[PET-OMat-S (machine-learned potential)] elemental silver (Ag) in I4/mmm: unit cell volume (2 atoms) = 35.83 Å³, volume per atom = 17.92 Å³